Within DFT-PBE, SnSi₂CGe₂ (space group Imm2, No. 44) is found to have a unit-cell volume (Z = 2) of 238.4 Å³.
CsKAgBiBr₆ (space group F-43m, No. 216) was studied in PET-MAD-S 1.6 (machine-learned potential), where its conventional cell volume equals 1431 Å³, its number of atoms in the cell equals 40 and its volume per atom equals 35.78 Å³.
Within DFT-r2SCAN, Sn₂Pb₃CGe₄ (space group Imm2, No. 44) is found to have a conventional cell volume of 553.6 Å³ and a number of formula units Z of 2.
1T-SnSe2 (space group P-3m1) was studied in r2SCAN+D3(BJ), where its conventional cell volume (3 atoms) equals 78.88 Å³.